monoclinic RbGa₂P₅O₁₆ in Pc by DFT-r2SCAN -> ΔE_f -2.3 eV per atom
monoclinic C₄H₇CdIN₂OS₂ in P2₁/c by r2SCAN with spin–orbit coupling -> SOC-induced valence-band spin splitting 0.00 meV, k-linear spin-splitting coefficient of the valence band 0.00 eV Å, magnitude of the conduction-band spin splitting 0.00 meV, conduction band spin splitting parameter α_c 0.00 eV Å
Mg6Rh5Sn in Immm, 119Sn Mössbauer spectrum by DFT-r2SCAN -> Sn isomer shift relative to CaSnO₃ or SnO₂ 1.77 mm/s, Mössbauer quadrupole splitting of tin -1.08 mm/s, electric field gradient V_zz at Sn 12.8 ×10²¹ V/m², EFG asymmetry parameter η at the Sn site 0.34
trigonal YAg₂ScO₄ in P-3m1 by DFT-r2SCAN -> Ag-projected mean phonon frequency 102 cm^-1, Y-projected mean phonon frequency 199 cm^-1, Sc-projected mean phonon frequency 238 cm^-1, O-projected mean phonon frequency 419 cm^-1
tetragonal Zr₂N in I4₁/amd, ε_biax = +3% in the (001) plane by DFT-r2SCAN -> density of states within about 0.2 eV of the Fermi energy 0.487 states/eV per atom, energy relative to the unstrained structure 30.29 meV per atom, mean in-plane normal stress in the tension-positive convention 9.145 GPa
WO3 in P-421m, interstitial Cu, in the growth that favours it most by r2SCAN with HSE06 band edges (remark: The perfect crystal gains by a distortion that a defect or a carrier set off in another calculation, so it is probably unstable at 0 K, and these numbers are for the undistorted form) -> formation energy for E_F in the middle of the band gap -1.05 eV
Ca5As4P4 in C2/m, (131) surface, ending in P over As, from the bulk band edges by DFT-r2SCAN -> surface electron affinity (EA) 3.2 eV
Ba2SnBi2 in Cmc21 by DFT-r2SCAN -> mean atomic volume 41 Å3/atom
monoclinic InTa(PO₄)₂(SO₄) in Cc, Ta_In center by DD-RSH-CAM (remark: further charges may be stable) -> (+2/+1) CTL above the VBM 4.95 eV, (+2/+1) CTL below the CBM 2.61 eV
cubic CaYAgZn in F-43m by DFT-PBEsol -> mean atomic volume 23 Å3/atom
Mo(110)–SnO₂(110) interface by r2SCAN+rVV10 (remark: this method failed a lab check: a work of adhesion's change between two substrates) -> work of separation 2.64 J/m^2, W_adh (upper limit 2 × metal surface energy) 2.64 J/m^2, contact angle 102 degrees
α-Al₂O₃ in R-3c, nearest-neighbor Zn_Al–Si_Al pair by DFT-HSE06 (remark: some electrons of Si_Al–Zn_Al(-4) may be the host's own; Si_Al–Zn_Al(-4) may not be converged) -> metastable (-3/-4) CTL above the VBM 8.05 eV, metastable (-3/-4) CTL below the CBM 0.06 eV